1. rhombohedral KNaO₈I₂ (R3̄m, rhombohedral): DFT (PBEsol) cell volume (hexagonal axes, 36 atoms) 613.0 Å³
2. Ti4Se5 (I4/m): DFT-LDA unit-cell volume 317.3 Å³, number of atoms in the cell 18, volume per atom 17.63 Å³
3. rhombohedral SrSnO₃ (strontium stannate) (R3̄c, rhombohedral): r2SCAN meta-GGA volume of the unit cell (hexagonal axes) 398.1 Å³, number of formula units Z 6, volume per atom 13.27 Å³
4. chalcopyrite AGSe: r2SCAN meta-GGA unit cell volume 398.0 Å³, number of atoms in the cell 16
5. purple plague (AuAl₂): DFT (PBEsol) conventional cell volume 216.4 Å³, number of formula units Z 4, volume per atom 18.04 Å³
6. LiCdSn (P63/mmc): DFT (PBEsol) unit cell volume (Z = 2) 130.8 Å³
7. orthorhombic Ag₂FeBr₄ (Cmmm, orthorhombic): SevenNet-0 (machine-learned potential) cell volume (Z = 2) 383.1 Å³, volume per atom 27.36 Å³
8. trigonal Ru₃ZrSi₂ (P3̄m1, trigonal): r2SCAN meta-GGA volume of the conventional unit cell (6 atoms) 83.71 Å³
9. PtGeS (R3m): r2SCAN meta-GGA unit cell volume (hexagonal axes) 172.4 Å³, number of atoms in the cell 9
10. orthorhombic HgF₂ (mercury(II) fluoride) (Pnma, orthorhombic): r2SCAN meta-GGA cell volume 155.5 Å³, number of formula units Z 4, volume per atom 12.96 Å³
11. rhombohedral Sc₂Ir₃Ga (R3̄m, rhombohedral): PET-OMat-S (machine-learned potential) conventional cell volume (hexagonal axes, 18 atoms) 301.8 Å³
12. rhombohedral Ba₂AgAs (R3̄m, rhombohedral): DFT (PBEsol) unit-cell volume (hexagonal axes, 12 atoms) 454.7 Å³
13. AlSnTaO6 (P21): r²SCAN+rVV10 unit cell volume (Z = 4) 381.2 Å³
14. tetragonal LiCu₂Ni (P4/mmm, tetragonal): PET-OMat-S (machine-learned potential) volume of the conventional unit cell (4 atoms) 45.68 Å³
15. triclinic Be₂CrF₆ (P1̄, triclinic): r2SCAN meta-GGA volume of the conventional unit cell (18 atoms) 237.6 Å³, volume per atom 13.20 Å³
16. rhombohedral ordered Sc₀.₅In₀.₅N (R3̄m, rhombohedral): PET-OMAD-S (machine-learned potential) volume of the conventional unit cell (hexagonal axes, 12 atoms) 142.1 Å³, volume per atom 11.84 Å³
17. monoclinic Ta₂Se₅ (P2₁/m, monoclinic): r²SCAN+rVV10 unit cell volume (Z = 2) 309.3 Å³
18. monoclinic hafnia: SevenNet-l3i5 (machine-learned potential) unit cell volume 140.3 Å³, number of atoms in the cell 12
19. hexagonal TaV₆Sn₂Ge₄ (P6/mmm, hexagonal): r2SCAN meta-GGA volume of the unit cell 206.7 Å³, number of formula units Z 1, volume per atom 15.90 Å³
20. reidite-type hafnium orthosilicate: PET-OMat-S (machine-learned potential) unit-cell volume (Z = 4) 237.0 Å³, volume per atom 9.874 Å³
21. TaHf3Si3Ge (Pm): DFT (PBEsol) unit-cell volume (8 atoms) 131.9 Å³
22. cubic Li₃NbS₄ (P4̄3m, cubic): r2SCAN meta-GGA volume of the unit cell 224.0 Å³, number of atoms in the cell 8, volume per atom 28.00 Å³
23. monoclinic LiMnO₂ (lithium manganese(III) oxide) (P2₁, monoclinic): r²SCAN+U+rVV10 volume of the unit cell (8 atoms) 74.24 Å³
24. orthorhombic VAu₂ (Cmcm, orthorhombic): DFT (PBEsol) cell volume (12 atoms) 192.3 Å³
25. trigonal V₄WCN₄ (P3m1, trigonal): PET-OMat-S (machine-learned potential) cell volume 91.19 Å³, number of formula units Z 1
26. tetragonal Ca₆MgCd₃Al₂ (I4mm, tetragonal): DFT (PBEsol) unit cell volume 636.9 Å³, number of atoms in the cell 24, volume per atom 26.54 Å³
27. trigonal PbNiUO₆ (P312, trigonal): r²SCAN+U unit cell volume 115.3 Å³, number of atoms in the cell 9
28. monoclinic LaMo₂O₇F (P2/c, monoclinic): r2SCAN meta-GGA cell volume V 362.1 Å³, number of atoms in the cell 22
29. CaPrMn2O6 (P21/m): r2SCAN meta-GGA volume of the unit cell (Z = 2) 221.8 Å³
30. tetragonal FeBe₃ (I4/mmm, tetragonal): r2SCAN meta-GGA unit cell volume (Z = 4) 135.4 Å³
31. monoclinic CsHgSiTe₃ (C2/m, monoclinic): r²SCAN+rVV10 unit cell volume 888.2 Å³, number of formula units Z 4
32. monoclinic Y₂Ru₂Ge₂C (C2/m, monoclinic): r2SCAN meta-GGA volume of the conventional unit cell 244.6 Å³, number of atoms in the cell 14